PET-OMat-S (machine-learned potential) predicts that Al2In3N3Sb2 [R3m] has a lowest optical phonon frequency at Γ (imaginary shown as negative) of 18.16 cm-1.

DFT-r2SCAN predicts that DyK3O6Y2 [C2/m] has an energy offset between the first and second valence bands of 0.00 eV.

r2SCAN+rVV10 with HSE06 band edges gives F-43m InSb(110) on P-4m2 HgCdTe2(100) [zincblende (110)], fit 4 (remark: this method missed its lab check) a ΔEv (film relative to the substrate) of 0.47 eV and a ΔEc (film relative to the substrate) of 0.12 eV.

r2SCAN+rVV10 with HSE06 band edges predicts that a film of cubic Laves phase YRh2(100) on rhombohedral Bi2GeTe4(0001) (remark: this method failed a lab check: a barrier's change between two metals on one substrate) has a p-type SBH of 0.350 eV.

r2SCAN+rVV10 predicts that LiTl2MgCl5 [Cmc21] has a calculated minimum direct band gap with spin-orbit coupling of 3.23 eV.

r2SCAN+rVV10 predicts that IrPSr2 [P2_1/m] has a worst-axis resistivity scaling figure of merit ρ0 × λ of 645 ×10⁻¹⁶ Ω m².

r2SCAN+rVV10 gives ordered Hf0.5Zr0.5S2 [C2/m] a m*e (∥ layers) of 0.44 m₀, a DOS effective mass md* of the conduction band of 1.2 m₀, an effective density of states in the conduction band at 300 K of 3.5e+19 cm^-3, an energy separation to the next conduction band of 0.32 eV, a hole mass of 0.88 m₀ and an effective hole mass in the layer plane of 1.9 m₀.

HSE06 + SOC predicts that the GaSb/In0.0625Al0.0625Ga0.875Sb interface on GaSb(110) has a ΔEc (second layer relative to the first layer) of 0.006 eV, a ΔEv (first layer relative to the second layer) of -0.006 eV, a calculated bandgap of the first layer of 0.593 eV and a calculated bandgap of the second layer of 0.593 eV.

r2SCAN with HSE06 band edges gives a substitutional Er impurity at the Ba site in Ba4Ga2O7 [P2_1/c] (crystallographic site 4e at (0.25, 0.21, 0.96), synthesis conditions most favoring the defect) an E_form (EF at midgap) of 0.15 eV.

r2SCAN+rVV10 predicts that BrK2ORb [P4/mmm] has an in-plane (ab) hole effective mass of 8.1 m₀ and a hole effective mass along c of 0.48 m₀.

DFT-r2SCAN predicts that Ca4PSbBr2 [P2/m] (on the lattice of Ca4PAsBr2) has a lowest optical phonon frequency at Γ (imaginary shown as negative) of 55.14 cm-1.

SevenNet-0 (machine-learned potential) predicts that MgAu2Zn6 [C2/m] has a modulus of rigidity (Hill average) of 9.96 GPa, a Hill Young's modulus EH of 28.54 GPa, a ν_VRH of 0.433, a polycrystalline longitudinal sound velocity of 3.073 km/s, an isotropic aggregate VS of 1.055 km/s and an elastic Debye temperature θD of 139.7 K.